DFT results

crystal; theory; separation energy per unit area [J m⁻²]; interlayer shear stiffness [GPa/nm]; interlayer gap d_gap (nucleus to nucleus) [Å]
two-layer BiI3 slab; r2SCAN+rVV10; 0.184; 9.2; 3.368